Calculated properties

With HSE06, we obtain for the Ta$_2$VW$_3$(110) surface (P4/mmm) (4.5 Å thick) a theoretical band gap of 0.00 eV.

With HSE06, we obtain for Co$_2$Sn$_{13}$ (P$\bar{1}$) a theoretical band gap of 0.00 eV.

Calculations on fergusonite lutetium niobate (C2/c) with HSE06 yield a theoretical band gap of 5.23 eV.

With r2SCAN+D3(BJ), we obtain for Zr2SnSe6 (P-3m1) a theoretical band gap of 0.64 eV.

Calculations on ZrSn2S3Se3 (P3m1) (-1% biaxial strain in the (0001) plane) with HSE06+D3(BJ) yield a theoretical band gap of 0.88 eV.

With AM05, we obtain for Fe2Co (I4/mmm) (at 12 GPa) a theoretical band gap of 0.00 eV.

Calculations on lithium thallium uranium selenide (LiTl2USe4) (P2/m, monoclinic) with r2SCAN+rVV10 yield a theoretical band gap of 0.58 eV.

With HSE06, we obtain for B$_5$As$_3$S$_3$ (Cc) a theoretical band gap of 2.10 eV.